When Sc4PdGaAl2 (space group R-3m) is calculated with r2SCAN (remark: metallic, and in good metals electrons carry most of the heat), the K/μ is 2.45, the longitudinal acoustic velocity is 5.54 km/s, the transverse elastic wave velocity vt is 2.85 km/s, the vm is 3.19 km/s, the Debye characteristic temperature is 357 K and the glass limit of κ_lat is 0.88 W/m-K. When triclinic SnCsSe3 (space group No. 2) is calculated with r2SCAN, the lowest zone-center optical phonon frequency (negative if imaginary) is 38.54 cm-1, the ⟨ε∞⟩ is 5.296 and the static refractive index n(0) averaged over directions is 2.301. We ran r2SCAN on monoclinic Ga7Zn5 (space group No. 12) and found that its reflectivity at 450 nm is 91 %, its reflectivity at 550 nm is 90 %, its reflectivity at 633 nm is 90 % and its reflectivity at 650 nm is 90 %. We ran r2SCAN on ScMgZn6 (space group Amm2) (remark: metallic, and in good metals electrons carry most of the heat) and found that its K/μ is 3.10, its longitudinal acoustic velocity is 4.35 km/s, its transverse elastic wave velocity vt is 2.07 km/s, its vm is 2.32 km/s, its Debye characteristic temperature is 275 K and its glass limit of κ_lat is 0.74 W/m-K. We ran r2SCAN+rVV10 with HSE06 band edges on Al_Ge in monoclinic CdAg2GeTeSe3 (space group No. 8) (in the growth that favours it most) and found that its defect formation enthalpy with the Fermi energy at midgap is 0.49 eV. We ran r2SCAN on johachidolite AlCaB3O7 and found that its electronic contribution to the dielectric constant from r2SCAN is 3.00. We ran r2SCAN on the (20-21) surface of C14 ZrAl2 (space group P63/mmc) and found that its γ_surf is 1.8 J/m². When orthorhombic PuPbO4 (space group No. 57) is calculated with r2SCAN+U, the calculated VBM–CBM gap is 1.1 eV. We ran r2SCAN on monoclinic ordered NiGe0.25Si0.75 (space group No. 11) and found that its Ni 3d contribution to N(EF) in states per eV per Ni atom is 0.26, its Ge 4s contribution to N(EF) in states per eV per Ge atom is 0.050, its Ge 4p contribution to N(EF) in states per eV per Ge atom is 0.19 and its Si 3p contribution to N(EF) in states per eV per Si atom is 0.18. We ran r2SCAN+rVV10 on CdI2-type SiS2 (at 300 K) and found that its lattice thermal conductivity is 25 W/m-K, its isotopically pure lattice thermal conductivity is 25 W/m-K, its κL at 100 nm grain size is 16 W/m-K, its lattice heat diffusivity is 13 mm²/s, its isochoric volumetric heat capacity is 1.88 MJ/(m³ K) and its heat-capacity-weighted anharmonic phonon linewidth as a percentage of frequency is 1.0. We ran r2SCAN on Ti15IrS32 (space group R3m) and found that its modulus of elasticity in shear is 30 GPa and its Young's modulus is 76 GPa. We ran r2SCAN+rVV10 on NpI2Br (space group C2/m) and found that its cohesion energy is 3.84 eV atom⁻¹, its density ρ is 5.65 g/cm³ and its ΔEf with SOC is -1.452 eV atom⁻¹.